| Crystal | Method | Adiabatic detrapping energy of the first captured electron [eV] | Relaxation energy (1st e⁻) [eV] | Defect correlation energy U [eV] | E$_b$ [eV] |
|---|---|---|---|---|---|
| 3-fold V$_O$ beside both dopants in (Ta, Y) co-doped polar HfO$_2$ with Δμ(O) = −2 eV | HSE06 hybrid DFT | 2.80 | 1.09 | 0.673 | 0.0695 |